Computed values

r2SCAN+rVV10 gives Nb2NiSe2S4 in C2/m, No. 12 (at 600 kelvin) an a-axis lattice thermal conductivity of a single 100 nm grain of 0.70 W/m-K, a lattice thermal conductivity along the b axis within a single 100 nm grain of 9.8 W/m-K and an intragranular κ_lat along the c axis (grain size 100 nm) of 3.6 W/m-K. HSE06 hybrid DFT predicts that MoSi2(110)/Si(001) interface with Pt substituted for Mo (sheet concentration of 1.12×10¹⁴ atoms/cm²) (remark: another sort of site lies lower; an idealized interface; the same calculation in r2SCAN failed its lab check) has an interface segregation energy with respect to a bulk-like site in MoSi2 of -2.00 eV and an n-SBH shift relative to the undoped interface of -0.07 eV. LC-ωPBE gives Cd3HgZn2S6 in P3m1, No. 156 a computed direct gap E_g,dir of 6.726 eV. N12 predicts that InPS3Se in P1, No. 1 (-1.5% [001] uniaxial strain) has a cell volume per atom of 26 Å^3/atom. rigid-ion Morse (force field) gives Ba3Sc4O9 in R-3 a cell volume per atom of 15 Å^3/atom. r2SCAN meta-GGA gives RuIr2Co in Pmmm (spins parallel) (remark: doubtful) a net spin moment of 0.4 μB per atom. r2SCAN meta-GGA gives YZr2N3 in Immm, No. 71 a net spin moment of 0.0 μB per atom. r2SCAN meta-GGA gives the (11-20) face of YbRu3B2 in P6/mmm, No. 191 (terminated by a half layer of Ru, with YbRuB2 beneath) a Ru surface-atom displacement along the outward normal, referenced to the slab center of -0.04 Å. HSE06 hybrid DFT gives the B_Si-N_O complex in Si2N2O (disilicon dinitride oxide) in Cmc21, No. 36 (remark: another spin is within 0.1 eV) a total magnetic moment in charge state +2 of 0 Bohr magnetons. r2SCAN meta-GGA gives Ca2VO3(AsO4) in Cm, No. 8 a number of electrons in occupied 2p states per O atom of 5.0 and an occupied O 2p band centre relative to the VBM of -1.77 eV. r2SCAN meta-GGA predicts that HfZrPt2Cu2In2 in P-4m2 has a 450 nm reflectance of 42 %, a 550 nm reflectance of 43 %, a 633 nm reflectance of 51 % and a 650 nm reflectance of 53 %. r2SCAN meta-GGA gives HgMn(SeCN)4 in I-4 an average QTAIM charge of Hg of 0.46 e, an average QTAIM charge of Mn of 1.57 e, an average QTAIM charge of C of 0.78 e, an average QTAIM charge of N of -1.45 e and an average QTAIM charge of Se of 0.16 e.